With Meep, on r2SCAN, we obtain for Ba3CaIr2O9 in P-3m1, trigonal a wire-grid extinction ratio at 193 nm of 42.2 dB and a wire-grid transmittance at 193 nm of 17 %.